First-principles data

1. Nb$_{2}$AsP (Cm): RPBE DOS near E$_{F}$ (about ±0.4 eV) 0.281 states/eV per atom
2. Nb$_{3}$Sb (P4$_{2}$/mmc), neutral C in an interstitial position, under -2.4% of biaxial strain in the (001) plane, 32-atom cell: DFT-LDA DOS near E$_{F}$ (about ±0.4 eV) 0.487 states/eV per atom
3. ZrSb (P213): DFT (PBEsol) DOS near E$_{F}$ (about ±0.4 eV) 0.459 states/eV per atom
4. TiAl$_{3}$ (Cmmm), neutral antisite Al on the Ti sublattice, 36-atom cell: DFT (PBEsol) DOS near E$_{F}$ (about ±0.4 eV) 0.556 states/eV per atom
5. Cu$_{2}$PBr (P$\bar{6}$m2), at 6 GPa: PBE+D3(BJ) DOS near E$_{F}$ (about ±0.4 eV) 0.325 states/eV per atom
6. Nb: DFT (PBE) (remark: doubtful) DOS near E$_{F}$ (about ±0.4 eV) 1.404 states/eV per atom
7. InAlNAs (Pmm2): PBE+D3(BJ) DOS near E$_{F}$ (about ±0.4 eV) 0.261 states/eV per atom
8. IrCo$_{2}$NiAl$_{4}$ (Pmm2): DFT (PBEsol) DOS near E$_{F}$ (about ±0.4 eV) 0.478 states/eV per atom, spin polarization P close to the Fermi level 6.33 %, largest single-site spin moment (m$_{max}$) 0.346 Bohr magnetons
9. W$_{3}$AlMo$_{2}$N$_{6}$ (Cm): AM05 DOS near E$_{F}$ (about ±0.4 eV) 0.322 states/eV per atom
10. AlIn$_{3}$ (Pm$\bar{3}$m): DFT (PBE) DOS near E$_{F}$ (about ±0.4 eV) 0.486 states/eV per atom
11. AlBN2 (P3m1): optB88-vdW DOS near E$_{F}$ (about ±0.4 eV) 0.232 states/eV per atom
12. CdO (Fm$\bar{3}$m): DFT (PBE) (remark: doubtful) DOS near E$_{F}$ (about ±0.4 eV) 0.048 states/eV per atom
13. AlB2-type LuB$_{2}$ (P6/mmm): WC DOS near E$_{F}$ (about ±0.4 eV) 0.274 states/eV per atom
14. FeAl$_{6}$ (Cmcm), neutral Fe vacancy, 28-atom cell: WC DOS near E$_{F}$ (about ±0.4 eV) 0.412 states/eV per atom
15. Cu$_{2}$Al$_{5}$ (P$\bar{1}$): DFT-LDA DOS near E$_{F}$ (about ±0.4 eV) 0.319 states/eV per atom
16. IrCo$_{2}$Cu$_{2}$Al$_{10}$ (P4mm), +1% biaxial strain in the (001) plane: DFT (PBEsol) DOS near E$_{F}$ (about ±0.4 eV) 0.448 states/eV per atom, strain energy 1.747 meV atom⁻¹